DFT results

1. intermetallic LiAu₁₄Zn₁₀In₃ (R3): DFT-r2SCAN conventional cell volume (hexagonal axes, 168 atoms) 2827 Å³
2. Sc3BiN (R-3m): DFT-HSE06 unit cell volume (hexagonal axes, Z = 3) 269.2 Å³
3. intermetallic RhCu₃ (P6̄m2): mBEEF conventional cell volume (4 atoms) 48.57 Å³
4. Mg₂SiO₄ (P3̄m1): MACE-MPA-0 (machine-learned potential) unit cell volume 151.5 Å³, number of formula units Z 2, volume per atom 10.82 Å³